## ordered Sn0.75Ge0.25Te in R3m, holes
r2SCAN + spin-orbit coupling results
remark: The undoped crystal's own electrons and holes change the coefficient by 10 μV/K or more up to 10¹⁸ per cm³ at 300 K, up to 10¹⁹ at 600 K and up to 10¹⁹ at 900 K, and the second set's often at heavier doping and lower temperature too. Those values hang on the gap, and on giving electrons and holes the same relaxation time. r2SCAN usually makes a gap too narrow. HSE06 gives these bands a gap of 0.17 eV
thermoelectric power at 600 K and a carrier density of 1e+18 cm⁻³: 132 μV/K
thermoelectric power at 600 K and a carrier density of 1e+19 cm⁻³: 222 μV/K
thermoelectric power at 600 K and a carrier density of 1e+20 cm⁻³: 171 μV/K
thermoelectric power at 600 K and a carrier density of 1e+21 cm⁻³: 63 μV/K

## AuSiAs in C2, electrons
HSE06 + spin-orbit coupling results
thermoelectric power at 600 K and a carrier density of 1e+18 cm⁻³: -610 μV/K
thermoelectric power at 600 K and a carrier density of 1e+19 cm⁻³: -415 μV/K
thermoelectric power at 600 K and a carrier density of 1e+20 cm⁻³: -230 μV/K
thermoelectric power at 600 K and a carrier density of 1e+21 cm⁻³: -84 μV/K

## Sr2Hf3O8 in C2/m, electrons
r2SCAN + spin-orbit coupling results
thermoelectric power at 600 K and a carrier density of 1e+18 cm⁻³: -681 μV/K
thermoelectric power at 600 K and a carrier density of 1e+19 cm⁻³: -483 μV/K
thermoelectric power at 600 K and a carrier density of 1e+20 cm⁻³: -289 μV/K
thermoelectric power at 600 K and a carrier density of 1e+21 cm⁻³: -122 μV/K

## InGaO3 II, electrons
HSE06 + spin-orbit coupling results
thermoelectric power at 600 K and a carrier density of 1e+18 cm⁻³: -401 μV/K
thermoelectric power at 600 K and a carrier density of 1e+19 cm⁻³: -210 μV/K
thermoelectric power at 600 K and a carrier density of 1e+20 cm⁻³: -71 μV/K

## PdGeO4 in C2/m, electrons
HSE06 + spin-orbit coupling results
thermoelectric power at 600 K and a carrier density of 1e+18 cm⁻³: -679 μV/K
thermoelectric power at 600 K and a carrier density of 1e+19 cm⁻³: -480 μV/K
thermoelectric power at 600 K and a carrier density of 1e+20 cm⁻³: -284 μV/K
thermoelectric power at 600 K and a carrier density of 1e+21 cm⁻³: -116 μV/K

## LaYO2(O2) in Cm, holes
HSE06 + spin-orbit coupling results
thermoelectric power at 600 K and a carrier density of 1e+18 cm⁻³: 809 μV/K
thermoelectric power at 600 K and a carrier density of 1e+19 cm⁻³: 611 μV/K
thermoelectric power at 600 K and a carrier density of 1e+20 cm⁻³: 413 μV/K
thermoelectric power at 600 K and a carrier density of 1e+21 cm⁻³: 220 μV/K

## BS2F3 in C2/c, electrons
r2SCAN + spin-orbit coupling results
thermoelectric power at 600 K and a carrier density of 1e+18 cm⁻³: -761 μV/K
thermoelectric power at 600 K and a carrier density of 1e+19 cm⁻³: -562 μV/K
thermoelectric power at 600 K and a carrier density of 1e+20 cm⁻³: -364 μV/K
thermoelectric power at 600 K and a carrier density of 1e+21 cm⁻³: -171 μV/K

## Cd2ZnSe2S in Cmc2_1, electrons
r2SCAN + spin-orbit coupling results
thermoelectric power at 600 K and a carrier density of 1e+18 cm⁻³: -328 μV/K
thermoelectric power at 600 K and a carrier density of 1e+19 cm⁻³: -149 μV/K
thermoelectric power at 600 K and a carrier density of 1e+20 cm⁻³: -46 μV/K

## RbAgF3 in I4/mcm, holes
r2SCAN + spin-orbit coupling results
remark: The undoped crystal's own electrons and holes change the coefficient by 10 μV/K or more up to 10²¹ per cm³ at 300 K, up to 10²¹ at 600 K and up to 10²¹ at 900 K, and the second set's often at heavier doping and lower temperature too. Those values, of which some even have their sign reversed, hang on the overlap, and on giving electrons and holes the same relaxation time. r2SCAN can close a real gap. HSE06 gives these bands no gap
thermoelectric power at 600 K and a carrier density of 1e+18 cm⁻³: -8 μV/K
thermoelectric power at 600 K and a carrier density of 1e+19 cm⁻³: -8 μV/K
thermoelectric power at 600 K and a carrier density of 1e+20 cm⁻³: -8 μV/K
thermoelectric power at 600 K and a carrier density of 1e+21 cm⁻³: 0 μV/K

## ordered CuIn0.5Ga0.5Se2 in I-42m, holes
r2SCAN + spin-orbit coupling results
remark: The undoped crystal's own electrons and holes change the coefficient by 10 μV/K or more up to 10¹⁹ per cm³ at 300 K, up to 10¹⁹ at 600 K and up to 10²⁰ at 900 K, and the second set's often at heavier doping and lower temperature too. Those values, of which some even have their sign reversed, hang on the gap, and on giving electrons and holes the same relaxation time. r2SCAN usually makes a gap too narrow. HSE06 gives these bands a gap of 0.78 eV
thermoelectric power at 600 K and a carrier density of 1e+18 cm⁻³: -70 μV/K
thermoelectric power at 600 K and a carrier density of 1e+19 cm⁻³: 118 μV/K
thermoelectric power at 600 K and a carrier density of 1e+20 cm⁻³: 260 μV/K
thermoelectric power at 600 K and a carrier density of 1e+21 cm⁻³: 118 μV/K

## MgPdTeO6 in P-31c, electrons
r2SCAN + spin-orbit coupling results
thermoelectric power at 600 K and a carrier density of 1e+18 cm⁻³: -819 μV/K
thermoelectric power at 600 K and a carrier density of 1e+19 cm⁻³: -620 μV/K
thermoelectric power at 600 K and a carrier density of 1e+20 cm⁻³: -422 μV/K
thermoelectric power at 600 K and a carrier density of 1e+21 cm⁻³: -227 μV/K

## α-Sr3(PO4)2, electrons
HSE06 + spin-orbit coupling results
thermoelectric power at 600 K and a carrier density of 1e+18 cm⁻³: -494 μV/K
thermoelectric power at 600 K and a carrier density of 1e+19 cm⁻³: -301 μV/K
thermoelectric power at 600 K and a carrier density of 1e+20 cm⁻³: -146 μV/K
thermoelectric power at 600 K and a carrier density of 1e+21 cm⁻³: -84 μV/K

## LuBiO3 in Pnma, electrons
r2SCAN + spin-orbit coupling results
thermoelectric power at 600 K and a carrier density of 1e+18 cm⁻³: -734 μV/K
thermoelectric power at 600 K and a carrier density of 1e+19 cm⁻³: -536 μV/K
thermoelectric power at 600 K and a carrier density of 1e+20 cm⁻³: -340 μV/K
thermoelectric power at 600 K and a carrier density of 1e+21 cm⁻³: -155 μV/K

## Sn2Te5 in C2/m, electrons
HSE06 + spin-orbit coupling results
thermoelectric power at 600 K and a carrier density of 1e+18 cm⁻³: -251 μV/K
thermoelectric power at 600 K and a carrier density of 1e+19 cm⁻³: -250 μV/K
thermoelectric power at 600 K and a carrier density of 1e+20 cm⁻³: -153 μV/K
thermoelectric power at 600 K and a carrier density of 1e+21 cm⁻³: -84 μV/K